First-principles data

## YbClF in P4/nmm
PBE0 results
volume of the unit cell: 107.8 Å³
number of formula units Z: 2

## trigonal GaBN2 in #156
r²SCAN results
volume of the unit cell: 103.6 Å³
number of atoms in the cell: 12

## tetragonal Ga2SbP in #115
GGA-PBEsol results
volume of the unit cell: 96.25 Å³
number of formula units Z: 1

## CaIn2Po4 in I422
PET-MAD-S 1.6 (machine-learned potential) results
volume of the unit cell (14 atoms): 507.0 Å³

## rock-salt CsBr in Fm-3m
WC results
volume of the unit cell (Z = 4): 375.7 Å³

## WP2 in Cmc21
r²SCAN results
volume of the unit cell: 177.4 Å³
number of formula units Z: 4

## cubic YPd2Sn intermetallic in #225
GGA-PBEsol results
volume of the unit cell: 299.8 Å³
number of atoms in the cell: 16
volume per atom: 18.74 Å³

## Pt4GeSi in P4/mmm
DFT-LDA results
volume of the unit cell (6 atoms): 94.09 Å³
volume per atom: 15.68 Å³

## rhombohedral TlLaSSe in #160
SevenNet-0 (machine-learned potential) results
volume of the unit cell (hexagonal axes): 374.1 Å³
number of formula units Z: 3
volume per atom: 31.17 Å³

## tetragonal BiSbO4 in #88
r2SCAN+rVV10 results
volume of the unit cell (Z = 4): 323.2 Å³

## zinc-blende GaSb in F-43m
GGA-PBE results
volume of the unit cell (8 atoms): 239.9 Å³

## monoclinic Ru3Pt2 intermetallic in #12
r²SCAN results
volume of the unit cell (Z = 2): 141.8 Å³

## tetragonal manganese iron indium nitride (Mn2FeInN) in #123
DFT-LDA results
remark: doubtful
volume of the unit cell (5 atoms): 53.91 Å³
volume per atom: 10.78 Å³

## orthorhombic Fe2Pt3CoNi2 intermetallic in #25
GGA-PBEsol results
volume of the unit cell (Z = 1): 100.5 Å³
volume per atom: 12.57 Å³

## double perovskite IrMgPr2O6
r²SCAN results
volume of the unit cell (Z = 2): 246.0 Å³
volume per atom: 12.30 Å³

## Sr2CaTeO6 in P21/c
GGA-PBEsol results
volume of the unit cell: 276.4 Å³
number of formula units Z: 2
volume per atom: 13.82 Å³

## La18Ni12O41 in Cm
r2SCAN+U results
volume of the unit cell: 1836 Å³
number of atoms in the cell: 142
volume per atom: 12.93 Å³

## rhombohedral Ca2Rh3Cd intermetallic in #166
GGA-PBEsol results
volume of the unit cell (hexagonal axes, Z = 3): 333.1 Å³
volume per atom: 18.51 Å³

## rhombohedral In3Na3GeI8 in #166
r2SCAN+rVV10 results
volume of the unit cell (hexagonal axes): 1728 Å³
number of atoms in the cell: 45

## Hg4SSe3 in Amm2
r²SCAN results
volume of the unit cell: 460.2 Å³
number of atoms in the cell: 16

## monoclinic Ir2Rh2Cu intermetallic in #8
DFT-LDA results
volume of the unit cell: 131.1 Å³
number of atoms in the cell: 10

## tetragonal zirconium telluride (ZrTe4) in #124
GGA-PBEsol results
volume of the unit cell: 300.2 Å³
number of atoms in the cell: 10
volume per atom: 30.02 Å³

## rock-salt KCl in Fm-3m
PET-OMAD-S (machine-learned potential) results
volume of the unit cell: 243.2 Å³
number of formula units Z: 4

## LaCrO3 in Pm-3m
r2SCAN+U results
volume of the unit cell (5 atoms): 58.20 Å³
volume per atom: 11.64 Å³

## orthorhombic scandium ruthenium germanide (ScRu3Ge) in #62
r²SCAN results
volume of the unit cell: 302.0 Å³
number of formula units Z: 4

## hexagonal Ta9As2S6 in #189
r²SCAN results
volume of the unit cell: 305.3 Å³
number of atoms in the cell: 17
volume per atom: 17.96 Å³

## trigonal HfZrAl4 intermetallic in #164
r²SCAN results
volume of the unit cell: 208.0 Å³
number of formula units Z: 2

## rhombohedral tin osmium tungsten oxide (Sn3OsWO4) in #160
r2SCAN+rVV10 results
volume of the unit cell (hexagonal axes, Z = 3): 452.0 Å³
volume per atom: 16.74 Å³

## monoclinic Pb3Se2Te in #10
HSE results
volume of the unit cell: 373.3 Å³
number of formula units Z: 2

## MnTi2O6 in Cmmm
r²SCAN results
volume of the unit cell (Z = 4): 360.7 Å³

## monoclinic ordered AlP0.5As0.5 in #12
r²SCAN results
volume of the unit cell: 358.7 Å³
number of atoms in the cell: 16

## orthorhombic GeBrF in #19
r2SCAN+rVV10 results
volume of the unit cell: 291.0 Å³
number of atoms in the cell: 12
volume per atom: 24.25 Å³